Simulation summary

At the DFT-HSE06 level, RaSr₂Ge₂Si₂Se (I4cm) shows a calculated Eg of 1.21 eV.
According to TM, 2H-strontium nickelate has a calculated Eg of 1.35 eV.
According to sX-LDA, ScSn₂TaO₆ (Amm2) has a calculated Eg of 2.89 eV.
At the DFT-HSE06 level, Ag2MoTe4O12 (C2/c) shows a calculated Eg of 3.36 eV.